Within Meep, on r2SCAN with the gap of HSE06, TiO2(B) [C2/m, no. 12] is found to have a metalens zone efficiency at 532 nm of 46.1 %.